Calculated properties

Formula; Space group; System; Method; Remark; Result
cubic perovskite SrCoO3; Pm-3m; double counting: following, kelvin: 600; PBEsol+DMFT at 600 K; -; DMFT magnetic-ion character of the band-edge states (lesser of the two edge values, 0 if there is no gap or a broad band defines it) 0.0 %
tetragonal Cu4S3Tl; #123; -; r2SCAN with the coupling to phonons; -; γ (r2SCAN) 10.95 mJ/(mol K²)
TiSi3O8; P3m1; -1.2% uniaxial strain along [1-100]; GGA-PBEsol; -; "energy relative to the unstrained structure 0.977 meV/atom; applied uniaxial stress (σ > 0 for tension) -1.300 GPa"
tetragonal PtRuSi2Zr; #119; -; SevenNet-0 (machine-learned potential); -; formation energy from the elements -0.88 eV atom⁻¹
orthorhombic CoLuSi3; #65; -; r²SCAN; -; total magnetic moment per atom 0.00 Bohr magnetons per atom
trigonal As2MnTi; #164; -; r²SCAN; -; formation energy from the elements -0.78 eV atom⁻¹
trigonal Cd2MgO6Zn3; #156; (0001)-plane biaxial strain: +2%, cell clamped out of plane; LDA; doubtful: the gap is so narrow that the bands may be inverted; mh* (harmonic average over directions) 0.416 m₀
tetragonal BiKO4Pd2; #123; -; r2SCAN+rVV10; -; total magnetic moment per atom 0.00 Bohr magnetons per atom